r2SCAN meta-GGA predicts that MnSiTa (Amm2) has a N(E_F) including spin-orbit coupling of 0.51 per eV per atom and an E_coh (SOC) of 5.69 eV/atom.

r2SCAN meta-GGA predicts that MnPd12Sn3 (P4/mmm) has a N(E_F) including spin-orbit coupling of 0.50 per eV per atom.

r2SCAN+rVV10 predicts that SbSe2 (Cmcm) has a N(E_F) including spin-orbit coupling of 0.45 per eV per atom.

r2SCAN meta-GGA gives CaGeSn2 (P4/mmm) a N(E_F) including spin-orbit coupling of 0.29 per eV per atom.

r2SCAN meta-GGA gives CHfSeTi (R3m) a N(E_F) including spin-orbit coupling of 0.14 per eV per atom.

r2SCAN meta-GGA predicts that Ba2GeIn3Pt4 (P-4m2) has a N(E_F) including spin-orbit coupling of 0.50 per eV per atom.

r2SCAN meta-GGA gives Mg5Sn6 (C2/m) a N(E_F) including spin-orbit coupling of 0.36 per eV per atom.

r2SCAN meta-GGA predicts that Au4Y3Zn2 (Amm2) has a N(E_F) including spin-orbit coupling of 0.58 per eV per atom.